| Formula | Space group | Theory | Density of states within about 0.4 eV of the Fermi level [states/eV per atom] |
|---|---|---|---|
| monoclinic Hf$_{3}$V$_{4}$N$_{7}$ | C2/m | r²SCAN | 0.289 |